| Compound | Space group | Method | Magnetic hardness parameter κ | Theoretical maximum energy product [kJ/m³] | Spin magnetisation [T] |
|---|---|---|---|---|---|
| ScTiNi14 | P4/mmm, tetragonal | r2SCAN + spin-orbit coupling | 1.36 | 42 | 0.46 |